Calculated properties

Calculations on orthorhombic BaMg4Si2 [Cmmm, orthorhombic] with r²SCAN, with independent particles yield a film's extinction coefficient k at 193 nm of 1.68 and a film's refractive index n at 193 nm of 0.59.